Simulation summary

HNO₃ (space group P2₁/c) by r2SCAN+rVV10 shifted to the HSE06 gap -> n(0) 1.62, ε_inf 2.61, refractive index at 589 nm 1.64, birefringence in the long-wavelength limit 0.164, birefringence value (Δn) at λ = 589 nm 0.171, Abbe number 42